First-principles data

Task: estimate the r2SCAN+U result for monoclinic bismuth manganese trioxide (space group C2/c).
Answer: cell volume (Z = 8) 499.6 Å³

Q: What does r2SCAN+rVV10 give for Bi24OsAs7S48 (space group P1)?
A: The cell volume (80 atoms) is 2039 Å³.

Task: estimate the MEAM (force field) result for Sm-type elemental lithium.
Answer: cell volume (hexagonal axes) 191.3 Å³ and number of atoms in the cell 9

Q: What does r2SCAN+SOC give for LaAgZnGa2 (space group F222)?
A: The cell volume is 406.0 Å³ and the number of formula units Z is 4.

Q: What does r²SCAN give for Sc2Cd3SnO8 (space group Cm)?
A: The cell volume (Z = 2) is 390.8 Å³.

Q: What does PBEsol give for Ba2HfO4 (space group I4/mmm)?
A: The cell volume (14 atoms) is 228.0 Å³.

Q: What does PBE give for SrMg2Si2 (space group P-3m1)?
A: The cell volume (5 atoms) is 130.8 Å³ and the volume per atom is 26.15 Å³.

Task: estimate the r²SCAN result for ErNi4P2 (space group P42/mnm).
Answer: cell volume 175.6 Å³, number of atoms in the cell 14 and volume per atom 12.54 Å³

Q: What does r²SCAN give for KMn2N2 (space group I4/mmm)?
A: The cell volume (Z = 2) is 151.3 Å³.

Q: What does PBE give for Li5Ni9As7 (space group P-6)?
A: The cell volume is 288.5 Å³, the number of formula units Z is 1 and the volume per atom is 13.74 Å³.

Q: What does PW91 give for Li2MgPb (space group P63/mmc)?
A: The cell volume is 187.3 Å³ and the number of formula units Z is 2.

Task: estimate the r²SCAN result for SrGe2 (space group P42/mmc).
Answer: cell volume 307.2 Å³ and number of formula units Z 4

Task: estimate the PBEsol result for Rh2MnSi (space group Fm-3m).
Answer: cell volume 206.7 Å³, number of formula units Z 4 and volume per atom 12.92 Å³

Q: What does SevenNet-l3i5 (machine-learned potential) give for Mn3Si2 (space group R-3m)?
A: The cell volume (hexagonal axes, 30 atoms) is 387.0 Å³.

Q: What does vdW-DF2 give for In4AlP3Bi2 (space group I-4m2)?
A: The cell volume (Z = 2) is 655.0 Å³.

Q: What does PBEsol give for Fe3CoNi4 (space group P4/mmm)?
A: The cell volume is 85.36 Å³, the number of atoms in the cell is 8 and the volume per atom is 10.67 Å³.

Q: What does HSEsol give for KCu16Be7Si8Te31Br (space group Cm)?
A: The cell volume is 3199 Å³, the number of atoms in the cell is 128 and the volume per atom is 24.99 Å³.

Task: estimate the r²SCAN result for LaSi (lanthanum monosilicide) (space group Cmcm).
Answer: cell volume (Z = 8) 412.8 Å³

Q: What does PET-OMAD-S (machine-learned potential) give for Ta2W4GaB7 (space group C2)?
A: The cell volume is 294.7 Å³, the number of atoms in the cell is 28 and the volume per atom is 10.52 Å³.

Q: What does r²SCAN give for Rb2P3 (space group Fddd)?
A: The cell volume is 2582 Å³ and the number of atoms in the cell is 80.

Q: What does HSE06+D3 give for P2O3 (phosphorus(III) oxide) (space group P-1)?
A: The cell volume (Z = 12) is 805.2 Å³.

Task: estimate the PET-MAD-S 1.6 (machine-learned potential) result for Zr5Cu2In (space group I4/mmm).
Answer: cell volume 313.9 Å³ and number of atoms in the cell 16

Task: estimate the r²SCAN result for Ca2Cu3Al (space group P63/mmc).
Answer: cell volume 216.7 Å³ and number of atoms in the cell 12

Q: What does r²SCAN give for ZrAuIn (space group P63/mmc)?
A: The cell volume (Z = 2) is 122.7 Å³ and the volume per atom is 20.45 Å³.